Computed values

Compound & Symmetry & Case & Functional & Ordering energy ΔE$_{ord}$ from a machine-learned interatomic potential, in cells optimised with that potential and not with DFT [meV per atom] \\
\hline
AlNa$_4$Ge & P4/nmm, #129 & pair: Al Ge & a learned potential, in random cells that it relaxed and DFT didn't & 91 \\